Calculated properties

crystal	space group	theory	remark	result
Ti1 Zn1	P4/mmm	DFT-LDA	-	net magnetic moment 0.00 μB/formula unit
FeO(OH)	P212121	r2SCAN+U	-	total magnetic moment 0.00 μB/formula unit
Fe2 Pd1 Pt1	P4/mmm	GGA-PBEsol	-	total magnetization per formula unit 6.44 Bohr magnetons
Ta2Tc5Ge2	P3m1	r²SCAN	-	magnetic moment 0.00 μB/formula unit
ScFe4Be8	I4/mmm	r²SCAN	-	total magnetic moment per formula unit 8.00 μB
La1 Pb3 Te4	Pm$\bar{3}$m	r2SCAN+rVV10	-	total magnetic moment 0.00 μB/formula unit
Ni5 Sn1	P$\bar{6}$2m	HLE17	-	net moment per formula unit 0.40 μB
NbBr2Cl2	Cm	r2SCAN+D4	-	total spin moment per formula unit 0.00 μB
Cs2 O4 W1	R3m	HSE	-	magnetic moment per formula unit 0.00 μB
Al5 Cr1	P$\bar{6}$2m	SCAN+rVV10	another spin order may be lower	magnetic moment 1.68 μB/formula unit
Ca2Ti3O8	Cmmm	r2SCAN+rVV10	-	net magnetic moment 0.00 μB/formula unit
F3 Li1 Mn1	R3c	r2SCAN+U	-	total magnetic moment 0.00 μB/formula unit
Ba1 Mg1 Sb2	P$\bar{6}$m2	r2SCAN+rVV10	-	total spin moment per formula unit 0.00 μB
beta-Al2Te3	P21/c	r2SCAN+rVV10	-	magnetic moment 0.00 μB per formula unit
Ag2 Al1 Cu9 Ni3	Cm	HISS	another spin order may be lower	total magnetic moment 2.77 μB/formula unit
Fe2 Ni3 Pt3	Pmmm	rev-vdW-DF2	-	magnetic moment 9.26 μB per formula unit
Ni2 Si1 Zr1	P6$_{3}$/mmc	GGA-PBE	-	net moment per formula unit 0.00 μB
Hf1 Pt2	Fm$\bar{3}$m	r²SCAN	-	net magnetic moment 0.00 μB/formula unit
orthorhombic SiS$_{2}$	-	vdW-DF-cx	-	total magnetization per formula unit 0.00 Bohr magnetons
Cd4 Hg1 O5	R$\bar{3}$m	r²SCAN	-	magnetic moment per formula unit 0.00 μB
Fe2 Ni1 O8 P2	P2$_{1}$/c	r2SCAN+U	-	net magnetic moment 2.00 μB per formula unit
Fe2AlO4	R3m	PBE+U	-	net magnetic moment 0.50 μB per formula unit
Pt4 S3 Se1	P2	r²SCAN	-	net moment per formula unit 0.00 μB
Sr3PbHf4Ge4O20	C2	r²SCAN	-	total magnetic moment 0.00 μB/formula unit
Cr2 Hf1 O8	Cmcm	r2SCAN+rVV10	-	net moment per formula unit 0.00 μB
Co1 Cr1 O6 Y2	P2$_{1}$/c	PBE+U	-	total magnetic moment per formula unit 3.0 μB
Li11Ta3O12F2	P1	r2SCAN+rVV10	-	net moment per formula unit 0.00 μB
Bi1 Fe2 O6 Sb1	Cm	GGA-PBE	other calculations of this phase find no net moment	total spin moment 9.93 μB/formula unit
Ga2 Li1 O13 Ta3 Zr1	P2$_{1}$	HSE	-	magnetic moment 0.00 μB per formula unit
Ag2 Eu3	P4/mbm	r²SCAN	-	total magnetic moment 22.43 μB/formula unit
Rh2CoAl	P3m1	HSE	another spin order may be lower	net magnetic moment 0.84 μB per formula unit
L21 Co$_{2}$MnGa	-	r²SCAN	-	magnetic moment 4.4 μB/formula unit